## alpha-tetraphosphorus trisulfide
vdW-DF2 results
formation enthalpy: -0.16 eV atom⁻¹
observed: formation enthalpy = -53.5 kcal/mol (298 K)

## Dion–Jacobson layered perovskite CsBa2Ta3O10
r2SCAN meta-GGA results
formation enthalpy: -3.17 eV atom⁻¹

## MoHf2S6 (#148)
optB88-vdW results
remark: doubtful: it includes the strain energy of another functional's geometry
formation enthalpy: -1.38 eV atom⁻¹

## Co4Ni3Pt (#51)
r2SCAN meta-GGA results
formation enthalpy: -0.04 eV atom⁻¹

## ZnGeSiO5 (#15)
r2SCAN meta-GGA results
formation enthalpy: -2.19 eV atom⁻¹

## Ag3CrS4 (#31)
r2SCAN meta-GGA results
formation enthalpy: -0.30 eV atom⁻¹

## TiTa2NbC4 (#10)
r2SCAN meta-GGA results
formation enthalpy: -0.79 eV atom⁻¹

## BaBe2CdH8 (P-3m1)
r2SCAN meta-GGA results
formation enthalpy: -0.20 eV atom⁻¹

## Sn4GeSe6 (#12)
AM05 results
remark: doubtful: it includes the strain energy of another functional's geometry
formation enthalpy: -0.35 eV atom⁻¹

## magnesium aluminium oxide (#156)
r2SCAN meta-GGA results
formation enthalpy: -3.25 eV atom⁻¹
observed: MgAl2O4 (spinel, Fd-3m): formation enthalpy = -552.6 kcal/mol (298.15 K, equilibrium)

## Y2Co14B (#136)
r2SCAN meta-GGA results
formation enthalpy: -0.12 eV atom⁻¹

## Cu3AsS3Se (#8)
DFT (PBEsol) results
formation enthalpy: -0.21 eV atom⁻¹